Al$_2$GeS [I-42d] by r2SCAN, harmonic -> edge wavenumber ratio ν$_{high}$/ν$_{low}$ for the first gap in the r2SCAN lattice vibration spectrum (1 in the absence of a gap) 1.11, r2SCAN zero-point vibrational energy 45.7 meV per atom, r2SCAN vibrational entropy at 298 K 103.2 J/(mol K)